Computed values

TiCu4Ag (F-43m) by r2SCAN, harmonic, at constant volume -> harmonic heat capacity at 298 K by r2SCAN 141.0 J/(mol K)
MgO (P63/mmc) by r2SCAN, harmonic, at constant volume -> harmonic heat capacity at 298 K by r2SCAN 36.6 J/(mol K); vs experiment: MgO (phase not stated): heat capacity 37.4 J/(mol K) (273 to 373 K, mean over 32-212 F)
double perovskite Ba2ScNbO6 by r2SCAN, harmonic, at constant volume -> harmonic heat capacity at 298 K by r2SCAN 205 J/(mol K)
Ni3Ge2 (R-3m) by r2SCAN, harmonic, at constant volume -> harmonic heat capacity at 298 K by r2SCAN 115.5 J/(mol K)
K2Y4Cu4Se9 (C2/m) by r2SCAN, harmonic, at constant volume -> harmonic heat capacity at 298 K by r2SCAN 456 J/(mol K)
CsZr4N5 (R-3m) by r2SCAN+rVV10, harmonic, at constant volume -> harmonic heat capacity at 298 K by r2SCAN 199 J/(mol K)
NdRu2B2 (Fddd) by r2SCAN, harmonic, at constant volume -> harmonic heat capacity at 298 K by r2SCAN 101.0 J/(mol K)
TaW2B (I41/amd) by r2SCAN, harmonic, at constant volume -> harmonic heat capacity at 298 K by r2SCAN 84.0 J/(mol K)